formula  space group  functional  unit cell volume [Å³]  number of formula units Z
Li2CuMoWO8  P1  PET-OMat-S (machine-learned potential)  145.6  1